Computed values

Nb6PdSn (Cmmm) was studied in r2SCAN, where its energy above the convex hull equals 69 meV atom⁻¹, its cohesive energy equals 5.88 eV per atom, its density of states at the Fermi level equals 0.87 per eV per atom, its band-structure Sommerfeld coefficient γ_band equals 16.40 mJ/(mol K²), its crystallographic density D_x equals 9.08 g/cm3 and its formation enthalpy with spin-orbit coupling equals -0.140 eV per atom.

Within r2SCAN, CaCuBN (P4/nmm, No. 129) is found to have an energy above the convex hull of 79 meV atom⁻¹, a cohesive energy of 5.02 eV per atom, a density of states at the Fermi level of 0.23 per eV per atom, a band-structure Sommerfeld coefficient γ_band of 2.20 mJ/(mol K²) and a crystallographic density D_x of 4.37 g/cm3.

Sc7As2Te2 (Imm2, No. 44) was studied in r2SCAN, where its energy above the convex hull equals 59 meV atom⁻¹, its cohesive energy equals 4.56 eV per atom, its density of states at the Fermi level equals 0.49 per eV per atom, its band-structure Sommerfeld coefficient γ_band equals 12.9 mJ/(mol K²), its crystallographic density D_x equals 4.92 g/cm3 and its formation enthalpy with spin-orbit coupling equals -1.062 eV per atom.

Cu3Sn4 (C2/m, No. 12) was studied in r2SCAN, where its energy above the convex hull equals 78 meV atom⁻¹, its cohesive energy equals 3.45 eV per atom, its density of states at the Fermi level equals 0.33 per eV per atom, its band-structure Sommerfeld coefficient γ_band equals 5.46 mJ/(mol K²), its crystallographic density D_x equals 8.02 g/cm3 and its formation enthalpy with spin-orbit coupling equals 0.081 eV per atom.

Within r2SCAN, Ca4Y3ScSe8 (R-3m) is found to have an energy above the convex hull of 30 meV atom⁻¹, a cohesive energy of 4.93 eV per atom, a density of states at the Fermi level of 0.43 per eV per atom, a band-structure Sommerfeld coefficient γ_band of 16.2 mJ/(mol K²) and a crystallographic density D_x of 4.71 g/cm3.

Within r2SCAN, La2Ni4CuSi3 (P-4m2, No. 115) is found to have an energy above the convex hull of 30 meV atom⁻¹, a cohesive energy of 5.07 eV per atom, a density of states at the Fermi level of 0.66 per eV per atom, a band-structure Sommerfeld coefficient γ_band of 15.5 mJ/(mol K²) and a crystallographic density D_x of 6.82 g/cm3.

Within r2SCAN, HfZrAg (I4mm, No. 107) is found to have an energy above the convex hull of 0.0 meV atom⁻¹, a cohesive energy of 5.08 eV per atom, a density of states at the Fermi level of 0.42 per eV per atom, a band-structure Sommerfeld coefficient γ_band of 2.97 mJ/(mol K²), a crystallographic density D_x of 10.01 g/cm3 and a formation enthalpy with spin-orbit coupling of -0.105 eV per atom.

Ni14IrSn (Amm2) was studied in r2SCAN, where its energy above the convex hull equals 81 meV atom⁻¹, its cohesive energy equals 4.68 eV per atom, its density of states at the Fermi level equals 1.11 per eV per atom, its band-structure Sommerfeld coefficient γ_band equals 41.8 mJ/(mol K²), its crystallographic density D_x equals 10.27 g/cm3 and its formation enthalpy with spin-orbit coupling equals 0.044 eV per atom.

AuBiSb (P213) was studied in r2SCAN+rVV10, where its energy above the convex hull equals 0.0 meV atom⁻¹, its cohesive energy equals 3.08 eV per atom, its density of states at the Fermi level equals 0.45 per eV per atom, its band-structure Sommerfeld coefficient γ_band equals 3.18 mJ/(mol K²), its crystallographic density D_x equals 11.07 g/cm3 and its formation enthalpy with spin-orbit coupling equals -0.023 eV per atom.

TaPd4Pt (C2/m, No. 12) was studied in r2SCAN, where its energy above the convex hull equals 101 meV atom⁻¹, its cohesive energy equals 5.38 eV per atom, its density of states at the Fermi level equals 0.71 per eV per atom, its band-structure Sommerfeld coefficient γ_band equals 9.96 mJ/(mol K²), its crystallographic density D_x equals 14.62 g/cm3 and its formation enthalpy with spin-orbit coupling equals -0.370 eV per atom.

Within r2SCAN, Ti2PtN (Cmcm) is found to have an energy above the convex hull of 22 meV atom⁻¹, a cohesive energy of 6.41 eV per atom, a density of states at the Fermi level of 0.46 per eV per atom, a band-structure Sommerfeld coefficient γ_band of 4.32 mJ/(mol K²), a crystallographic density D_x of 10.02 g/cm3 and a formation enthalpy with spin-orbit coupling of -1.452 eV per atom.

Ni6Pt2Ge (C2/m, No. 12) was studied in r2SCAN, where its energy above the convex hull equals 82 meV atom⁻¹, its cohesive energy equals 4.89 eV per atom, its density of states at the Fermi level equals 0.90 per eV per atom, its band-structure Sommerfeld coefficient γ_band equals 18.99 mJ/(mol K²), its crystallographic density D_x equals 12.52 g/cm3 and its formation enthalpy with spin-orbit coupling equals -0.089 eV per atom.